{"compound": "Pt₂Ge", "space_group": "Pnma", "method": "DFT-r2SCAN", "volume of the unit cell [Å³]": 187.8, "number of atoms in the cell": 12}